First-principles data

When Na₂Ca₃Ta₂O₉ [R32, rhombohedral] is calculated with r2SCAN, the cohesive energy with SOC is 6.03 eV/atom. We ran r²SCAN+rVV10 on C₈H₁₆Cl₂O₂Pt [C2/c, monoclinic] and found that its cohesive energy with SOC is 4.17 eV/atom. When Pt(NH₃)₂(OH)₂Cl₂ [P2₁/m, monoclinic] is calculated with r²SCAN+rVV10, the cohesive energy with SOC is 3.52 eV/atom. We ran r2SCAN on YCuW₂O₈ [P1̄, triclinic] and found that its cohesive energy with SOC is 6.27 eV/atom. We ran r²SCAN+rVV10 on NaOsCl₆ [P4₂/m, tetragonal] and found that its cohesive energy with SOC is 3.19 eV/atom.